triclinic Cl$_{6}$H$_{4}$NOs [P$\bar{1}$], osmium-189 Mössbauer spectra by r2SCAN+rVV10 => average isomer shift relative to a ¹⁸⁹Ir source 0.14 mm/s